crystal	space group	method	dω_max/dP [cm-1/GPa]	−∂ln ν/∂ln V for the topmost phonon mode	minimum mode Grüneisen parameter for frequencies at or above 50 cm-1	volumetric elastic modulus [GPa]
Tb$_{3}$Mn$_{3}$Ga$_{2}$Si	P$\bar{6}$2m	r²SCAN	6.5	1.75	0.8	77
Sb$_{2}$Se	P$\bar{3}$m1	r2SCAN+rVV10	-0.3	-0.04	-0.3	31
Mo$_{3}$S$_{4}$	R$\bar{3}$	r²SCAN	1.3	0.23	0.12	72
Ti3Ni20B6	Fm-3m	r²SCAN	4.1	1.76	1.4	246